Calculated properties

Calculations on orthorhombic CaF6Sn2 (Pnnm) with GGA-PBE yield a unit cell volume (Z = 2) of 462.6 Å³ and a volume per atom of 25.70 Å³.

Calculations on Sr6Nb2O11 (P1) with HSE06 yield a unit cell volume (Z = 2) of 584.1 Å³.

With r²SCAN+U, we obtain for schafarzikite-type MnO4Sb2 a unit cell volume of 461.4 Å³ and a number of atoms in the cell of 28.

Calculations on monoclinic Cu2Na2Se3 (C2/m) with r²SCAN yield a unit cell volume of 577.1 Å³ and a number of atoms in the cell of 28.

Calculations on hexagonal CaCo10Ti (P6/mmm) with PET-OMat-S (machine-learned potential) yield a unit cell volume of 157.4 Å³ and a number of atoms in the cell of 12.

Calculations on orthorhombic Ti5W (Cmmm) with HSE06 yield a unit cell volume (Z = 2) of 203.6 Å³.

With GGA-PBEsol, we obtain for trigonal AgIrNi4 (P3m1) a unit cell volume of 73.93 Å³ and a number of formula units Z of 1.

With MACE-MPA-0 (machine-learned potential), we obtain for tetragonal BGaP2 (P-4m2) a unit cell volume of 62.31 Å³, a number of atoms in the cell of 4 and a volume per atom of 15.58 Å³.

Calculations on Rb2Cd2O3 (C2/m) with r²SCAN yield a unit cell volume of 285.3 Å³ and a number of formula units Z of 2.

With HSE12s+SOC, we obtain for cubic CaCd2La (Fm-3m) a unit cell volume of 477.5 Å³ and a number of atoms in the cell of 16.

With r²SCAN, we obtain for rhombohedral Au3BiCa4 (R-3m) a unit cell volume (hexagonal axes) of 623.9 Å³ and a number of atoms in the cell of 24.

With r²SCAN, we obtain for orthorhombic AuInPt2 (Cmmm) a unit cell volume of 135.0 Å³, a number of formula units Z of 2 and a volume per atom of 16.88 Å³.

With GGA-PBEsol, we obtain for wurtzite ZnS (P63mc) a unit cell volume of 76.68 Å³, a number of atoms in the cell of 4 and a volume per atom of 19.17 Å³.

With Stillinger-Weber (force field), we obtain for trigonal ordered CdSe0.5Te0.5 (P3m1) a unit cell volume (4 atoms) of 122.9 Å³.

With LDA, we obtain for wurtzite AsB (P63mc) a unit cell volume (Z = 2) of 53.47 Å³.

Calculations on rhombohedral BGaN2 (R3m) with GGA-PBEsol yield a unit cell volume (hexagonal axes) of 102.7 Å³ and a number of formula units Z of 3.

Calculations on trigonal N2NbTi (P3m1) with MACE-MPA-0 (machine-learned potential) yield a unit cell volume of 49.69 Å³ and a number of formula units Z of 1.

Calculations on tetragonal InLiSe4Zn2 (I-42m) with r²SCAN yield a unit cell volume (Z = 2) of 388.7 Å³.

Calculations on orthorhombic GaOsP (Aea2) with r²SCAN yield a unit cell volume of 708.5 Å³ and a number of formula units Z of 16.

With Stillinger-Weber (force field), we obtain for Hg4Te3Se (P-43m) a unit cell volume of 258.0 Å³, a number of atoms in the cell of 8 and a volume per atom of 32.25 Å³.

With GGA-PBE, we obtain for monoclinic ordered Mg0.5Zn0.5O (Cm) (remark: doubtful: the cell isn't fully relaxed) a unit cell volume of 200.4 Å³ and a number of atoms in the cell of 16.

Calculations on rhombohedral AgCu2In2Pd3 (R3m) with HSE06 yield a unit cell volume (hexagonal axes) of 381.3 Å³, a number of formula units Z of 3 and a volume per atom of 15.89 Å³.

Calculations on tetragonal AlBeGaGeN4 (I-4) with r²SCAN yield a unit cell volume of 160.5 Å³ and a number of atoms in the cell of 16.

Calculations on Zr4Os2C (Fd-3m) with r²SCAN yield a unit cell volume (Z = 16) of 1934 Å³ and a volume per atom of 17.27 Å³.

Calculations on CsCl-type MgPd (Pm-3m) with BLYP yield a unit cell volume of 33.73 Å³, a number of formula units Z of 1 and a volume per atom of 16.86 Å³.

Calculations on hexagonal CuSiSr (P63/mmc) with r²SCAN yield a unit cell volume (6 atoms) of 135.6 Å³.

With GGA-PBEsol, we obtain for monoclinic BaCd2Rb2S4 (C2/m) a unit cell volume (18 atoms) of 535.6 Å³ and a volume per atom of 29.76 Å³.

With GGA-PBEsol, we obtain for rhombohedral S2Sc3 (R-3m) a unit cell volume (hexagonal axes, 15 atoms) of 283.8 Å³.

With rigid-ion Morse (force field), we obtain for CoTiO3 (R-3) a unit cell volume (hexagonal axes) of 318.0 Å³, a number of atoms in the cell of 30 and a volume per atom of 10.60 Å³.

With r²SCAN, we obtain for orthorhombic Ag2Se (Pnma) a unit cell volume of 244.7 Å³ and a number of formula units Z of 4.

With SCAN, we obtain for tetragonal AlCs2H5 (P4/mmm) a unit cell volume (8 atoms) of 158.1 Å³.

With PBE+D3, we obtain for rhombohedral CGeSn2 (R3m) a unit cell volume (hexagonal axes, 12 atoms) of 246.2 Å³.